1. Ta4Nb4SiCN4 [C222]: MACE-MPA-0 (machine-learned potential) cell volume V 363.9 Å³, number of atoms in the cell 28
2. monoclinic ordered SrCaMgAs1.5P0.5 [#8]: HSE06 hybrid DFT cell volume V (20 atoms) 523.4 Å³
3. Tb3Mg11Ru2 [P4/mmm]: r2SCAN meta-GGA cell volume V (16 atoms) 362.6 Å³
4. Sc2W4Al3C3 i-MAX phase [#15]: r2SCAN meta-GGA cell volume V 678.2 Å³, number of atoms in the cell 48
5. Ba2SrB2O6 [C2/m]: SevenNet-l3i5+D3(BJ) (machine-learned potential) cell volume V (22 atoms) 326.8 Å³, volume per atom 14.86 Å³
6. cubic ordered Mg2Si0.75Ge0.25 [#221]: PET-OMat-S (machine-learned potential) cell volume V (12 atoms) 259.1 Å³, volume per atom 21.60 Å³
7. trigonal TmYO2Cl2 [#156]: r²SCAN+D4 cell volume V (12 atoms) 227.2 Å³
8. rhombohedral AgSbS2 [#160]: DFT (PBE) cell volume V (hexagonal axes, 12 atoms) 289.0 Å³
9. Rb2HfF6 [P-3m1]: DFT (PBE) cell volume V (Z = 1) 167.8 Å³
10. Hf2SSe2Te [Pm]: PBE+D3(BJ) cell volume V 151.4 Å³, number of formula units Z 1
11. orthorhombic NaLaTi2S6 [#38]: rSCAN cell volume V (Z = 2) 433.5 Å³
12. AlSb [P42/mnm]: r2SCAN meta-GGA cell volume V (Z = 4) 247.8 Å³
13. CuInSiTe4 [I-4]: B3LYP cell volume V 478.3 Å³, number of atoms in the cell 14, volume per atom 34.16 Å³
14. B2 ZrCo: vdW-DF3-opt2 cell volume V 31.48 Å³, number of formula units Z 1
15. CaF2-type CoSi2: PET-OMat-S (machine-learned potential) cell volume V 153.7 Å³, number of formula units Z 4
16. tetragonal LaYPt4Ga4 [#99]: DFT (PBEsol) cell volume V (Z = 1) 184.6 Å³
17. CsCl-type PdAl: r2SCAN meta-GGA cell volume V (2 atoms) 28.44 Å³
18. Sn4S5Se3 [Cm]: DFT (PBEsol) cell volume V 584.1 Å³, number of formula units Z 2
19. rhombohedral Mg4Au3Ga [#166]: BLYP cell volume V (hexagonal axes, 24 atoms) 456.8 Å³
20. cubic HgW4O12 [#229]: r2SCAN meta-GGA cell volume V (Z = 2) 451.2 Å³
21. ZnSF2 [R3]: r2SCAN meta-GGA cell volume V (hexagonal axes) 1514 Å³, number of formula units Z 18, volume per atom 21.03 Å³
22. monoclinic PbSi9 [#5]: MACE-MPA-0 (machine-learned potential) cell volume V (20 atoms) 339.8 Å³
23. orthorhombic PtPdGeSi [#31]: DFT (PBE) cell volume V 127.4 Å³, number of formula units Z 2
24. cubic TiOsTe [#216]: r2SCAN meta-GGA cell volume V (Z = 4) 231.2 Å³
25. tetragonal TaRu3Al2 [#123]: r2SCAN meta-GGA cell volume V 85.02 Å³, number of atoms in the cell 6
26. orthorhombic Li2CuVO4 [#74]: r²SCAN+U cell volume V 289.9 Å³, number of atoms in the cell 32, volume per atom 9.060 Å³
27. monoclinic RbC2N2Br [#12]: PET-MAD-S 1.6 (machine-learned potential) cell volume V (12 atoms) 337.4 Å³, volume per atom 28.11 Å³
28. tetragonal KNaSi2 [#142]: r2SCAN meta-GGA cell volume V 1716 Å³, number of formula units Z 16, volume per atom 26.81 Å³
29. FeB-type LaSi [#62]: r2SCAN meta-GGA cell volume V (8 atoms) 207.0 Å³
30. hexagonal ordered Mg0.5Cd0.5Se [#187]: PET-OMAD-S (machine-learned potential) cell volume V 103.1 Å³, number of atoms in the cell 4
31. trirutile MgBi2O6: r²SCAN+rVV10 cell volume V 227.6 Å³, number of formula units Z 2
32. orthorhombic CdCuMg2O4 [#25]: vdW-DF-cx (remark: doubtful) cell volume V (Z = 1) 88.51 Å³